DFT results

Crystal	Symmetry	Theory	Result
PbCe4S8	C2/m	r2SCAN+rVV10	mean atoms-in-molecules (AIM) charge on Pb 1.14 e; mean atoms-in-molecules (AIM) charge on Ce 1.96 e; mean atoms-in-molecules (AIM) charge on S -1.12 e
Hf3Ni4Ge4	Immm	r²SCAN	mean atoms-in-molecules (AIM) charge on Hf 1.64 e; mean atoms-in-molecules (AIM) charge on Ni -0.44 e; mean atoms-in-molecules (AIM) charge on Ge -0.79 e
K3Ba3IrO8	R-3m	r²SCAN	mean atoms-in-molecules (AIM) charge on K 0.83 e; mean atoms-in-molecules (AIM) charge on Ba 1.53 e; mean atoms-in-molecules (AIM) charge on Ir 2.33 e; mean atoms-in-molecules (AIM) charge on O -1.18 e
Ta2VW5	I4/mmm	r²SCAN	mean atoms-in-molecules (AIM) charge on Ta 0.70 e; mean atoms-in-molecules (AIM) charge on V 0.85 e; mean atoms-in-molecules (AIM) charge on W -0.45 e
NaGdCr2O8	I-4m2	r²SCAN	mean atoms-in-molecules (AIM) charge on Na 0.90 e; mean atoms-in-molecules (AIM) charge on Gd 2.27 e; mean atoms-in-molecules (AIM) charge on Cr 2.20 e; mean atoms-in-molecules (AIM) charge on O -0.95 e
Ti5Zn6In	Immm	r²SCAN	mean atoms-in-molecules (AIM) charge on Ti 1.02 e; mean atoms-in-molecules (AIM) charge on Zn -0.81 e; mean atoms-in-molecules (AIM) charge on In -0.26 e
Ca2Au3Zn5	P-4m2	r²SCAN	mean atoms-in-molecules (AIM) charge on Ca 1.44 e; mean atoms-in-molecules (AIM) charge on Au -0.81 e; mean atoms-in-molecules (AIM) charge on Zn -0.09 e
CsRbTl2Te2	P-3m1	r2SCAN+rVV10	mean atoms-in-molecules (AIM) charge on Cs 0.76 e; mean atoms-in-molecules (AIM) charge on Rb 0.76 e; mean atoms-in-molecules (AIM) charge on Tl 0.29 e; mean atoms-in-molecules (AIM) charge on Te -1.04 e
CaAuIn	Pnma	r²SCAN	mean atoms-in-molecules (AIM) charge on Ca 1.41 e; mean atoms-in-molecules (AIM) charge on Au -1.47 e; mean atoms-in-molecules (AIM) charge on In 0.06 e
CaIrZnGa	C2/m	r²SCAN	mean atoms-in-molecules (AIM) charge on Ca 1.39 e; mean atoms-in-molecules (AIM) charge on Ir -1.43 e; mean atoms-in-molecules (AIM) charge on Zn -0.01 e; mean atoms-in-molecules (AIM) charge on Ga 0.05 e
Sc5HfRh6	Cmmm	r²SCAN	mean atoms-in-molecules (AIM) charge on Sc 1.58 e; mean atoms-in-molecules (AIM) charge on Hf 1.63 e; mean atoms-in-molecules (AIM) charge on Rh -1.59 e
Ni2InTe	Pbcm	r²SCAN	mean atoms-in-molecules (AIM) charge on Ni -0.19 e; mean atoms-in-molecules (AIM) charge on In 0.46 e; mean atoms-in-molecules (AIM) charge on Te -0.09 e
PbHf(AsO4)2	C2/m	r²SCAN	mean atoms-in-molecules (AIM) charge on Pb 1.56 e; mean atoms-in-molecules (AIM) charge on Hf 2.81 e; mean atoms-in-molecules (AIM) charge on As 2.86 e; mean atoms-in-molecules (AIM) charge on O -1.26 e
Tl3SeI	P63/mmc	r2SCAN+rVV10	mean atoms-in-molecules (AIM) charge on Tl 0.50 e; mean atoms-in-molecules (AIM) charge on Se -0.86 e; mean atoms-in-molecules (AIM) charge on I -0.64 e
Ca5Si2P	I4/mcm	r²SCAN	mean atoms-in-molecules (AIM) charge on Ca 1.30 e; mean atoms-in-molecules (AIM) charge on Si -1.96 e; mean atoms-in-molecules (AIM) charge on P -2.24 e
SrRuO4	I41/a	r²SCAN	mean atoms-in-molecules (AIM) charge on Sr 1.69 e; mean atoms-in-molecules (AIM) charge on Ru 2.16 e; mean atoms-in-molecules (AIM) charge on O -0.96 e